Computed values

We ran PBE on CuSn in Pm-3m and found that its volume of the unit cell is 38.20 Å³ and its number of formula units Z is 1.
When Co₁₀MoWSi₈ in I4/mmm is calculated with MACE-MPA-0 (machine-learned potential), the volume of the unit cell is 436.9 Å³, the number of formula units Z is 2 and the volume per atom is 10.92 Å³.
When 1T-NbSe₂ is calculated with GFN1-xTB (tight binding), the volume of the unit cell (Z = 1) is 51.89 Å³.
When CaMnGe3 in P63/mmc is calculated with r2SCAN, the volume of the unit cell is 186.1 Å³ and the number of atoms in the cell is 10.
When ScInAl₂N₄ in C2/m is calculated with r2SCAN, the volume of the unit cell (16 atoms) is 161.8 Å³ and the volume per atom is 10.11 Å³.
We ran PBEsol on BaSrLa₂V₂O₈ in Amm2 and found that its volume of the unit cell is 376.4 Å³, its number of formula units Z is 2 and its volume per atom is 13.44 Å³.
When Ni3Sn2Bi2 in C2/m is calculated with PBEsol, the volume of the unit cell (14 atoms) is 265.0 Å³.
We ran PBEsol on Ga3AlN3As in Cm and found that its volume of the unit cell is 215.9 Å³ and its number of atoms in the cell is 16.
We ran r2SCAN on VW₃Si₈ in Immm and found that its volume of the unit cell is 317.3 Å³ and its number of formula units Z is 2.
We ran PBEsol on LaIr2GaSi in I4mm and found that its volume of the unit cell is 178.2 Å³ and its number of formula units Z is 2.
When W₅Ta in P4/mmm is calculated with PBEsol, the volume of the unit cell is 95.81 Å³, the number of atoms in the cell is 6 and the volume per atom is 15.97 Å³.
When α-cristobalite SiO₂ in P4₁2₁2 is calculated with MACE-MPA-0 (machine-learned potential), the volume of the unit cell is 186.1 Å³ and the number of atoms in the cell is 12.
We ran LDA on B2 NaCl in Pm-3m and found that its volume of the unit cell (2 atoms) is 38.35 Å³ and its volume per atom is 19.17 Å³.
We ran GFN1-xTB (tight binding) on Si₄GeSn₃ in P2 and found that its volume of the unit cell is 198.3 Å³ and its number of formula units Z is 1.
When Sc₂Mn₃Al in R-3m is calculated with PET-OMat-S (machine-learned potential), the volume of the unit cell (hexagonal axes) is 267.3 Å³ and the number of atoms in the cell is 18.
We ran r2SCAN on Ga₆SbAs₅ in Cm and found that its volume of the unit cell is 576.5 Å³ and its number of formula units Z is 2.
When wurtzite CuH is calculated with vdW-DF3-opt2, the volume of the unit cell (4 atoms) is 32.00 Å³.
We ran PBEsol on TiNbC₂ in P-6m2 and found that its volume of the unit cell is 49.55 Å³, its number of formula units Z is 1 and its volume per atom is 12.39 Å³.
When YInAlGaO6 in R3 is calculated with SevenNet-l3i5+D3(BJ) (machine-learned potential), the volume of the unit cell (hexagonal axes, Z = 3) is 340.4 Å³.
When ZrVS3Se in P3m1 is calculated with SCAN+rVV10, the volume of the unit cell is 127.6 Å³ and the number of formula units Z is 1.
When Zr₃TiPt₄Pd₈ in I4/mmm is calculated with PBEsol, the volume of the unit cell is 494.4 Å³ and the number of atoms in the cell is 32.
When K2NiF4-type Sr₂TiO₄ is calculated with r2SCAN+D3(BJ)-ATM, the volume of the unit cell (Z = 2) is 188.8 Å³ and the volume per atom is 13.49 Å³.
We ran r2SCAN on Ti₄V₃Mo₄ in C2/m and found that its volume of the unit cell (Z = 2) is 338.4 Å³.
We ran PET-OMAD-S (machine-learned potential) on Y₂Pd₂Au in P4/mbm and found that its volume of the unit cell (10 atoms) is 203.4 Å³ and its volume per atom is 20.34 Å³.
When KLiO in I4/mmm is calculated with r2SCAN+D3(BJ)-ATM+SOC, the volume of the unit cell is 463.9 Å³, the number of atoms in the cell is 24 and the volume per atom is 19.33 Å³.
When Ti₂VC₃ in P4/mmm is calculated with r2SCAN, the volume of the unit cell is 116.3 Å³, the number of atoms in the cell is 12 and the volume per atom is 9.695 Å³.
When Ta₃Mo₃Co₇ in R3m is calculated with LDA, the volume of the unit cell (hexagonal axes, Z = 3) is 483.4 Å³.
When LiGaH4 in Cmcm is calculated with r2SCAN, the volume of the unit cell (24 atoms) is 269.8 Å³.
When SrCaAuCu in Amm2 is calculated with r2SCAN, the volume of the unit cell is 213.3 Å³ and the number of atoms in the cell is 8.
We ran r2SCAN+D3(BJ) on A15 V₃Pd and found that its volume of the unit cell (Z = 2) is 107.3 Å³ and its volume per atom is 13.42 Å³.
When ScAgOSe in I4₁md is calculated with PBEsol, the volume of the unit cell is 271.7 Å³ and the number of formula units Z is 4.
We ran MACE-MPA-0 (machine-learned potential) on Zn₂HgSe₂Te in Cm and found that its volume of the unit cell is 335.2 Å³, its number of formula units Z is 2 and its volume per atom is 27.94 Å³.